* BaAuSn3 (I4mm): r2SCAN total spin moment 0.00 μB/formula unit
* tetragonal Rb2GeF6 (P4/mmm): r2SCAN total spin moment 0.00 μB/formula unit
* monoclinic CdZn2Sn3N6 (P21): r2SCAN+rVV10 total spin moment 0.00 μB/formula unit
* rhombohedral V2MoCr2 (R-3m): r2SCAN total spin moment 0.00 μB/formula unit
* tetragonal V4Cr3Rh (P4/mmm): r2SCAN total spin moment 0.61 μB/formula unit
* triclinic AgCu6VMo5O24 (P1): r2SCAN+U total spin moment 2.00 μB/formula unit
* monoclinic Y2RuGeSi (C2/m): r2SCAN total spin moment 0.27 μB/formula unit
* CsZr3N4 (R-3m): r2SCAN total spin moment 0.00 μB/formula unit
* monoclinic KGaNpO5 (C2/c): r2SCAN total spin moment 0.00 μB/formula unit
* rhombohedral Ca3MgNi14 (R3m): r2SCAN total spin moment 6.28 μB/formula unit
* HgV2O6 (Pbca): r2SCAN+D4 total spin moment 0.00 μB/formula unit
* trigonal Pt3AuInBi2Te (P3m1): PBEsol total spin moment 0.00 μB/formula unit
* U4Pd3PtAu16 (P-43m): r2SCAN (remark: another spin order may be lower) total spin moment 10.87 μB/formula unit
* monoclinic Bi5Se5S2 (C2/m): r2SCAN+rVV10 total spin moment 0.00 μB/formula unit
* hexagonal Zr2Mn3P (P63/mmc): r2SCAN total spin moment 0.00 μB/formula unit
* Na3SbS4 (I-42m): r2SCAN total spin moment 0.00 μB/formula unit